Au₇Fe [Fm3̄m, no. 225]
functional: optB88-vdW
remark: other calculations of this phase find no net moment
net magnetic moment: 3.04 μB per formula unit